Computed values

Crystal & Space group & Functional & Cell volume [Å³] & Number of formula units Z \\
\hline
monoclinic Li₁₁O₄(PO₄) & P2 & r2SCAN meta-GGA & 177.0 & 1 \\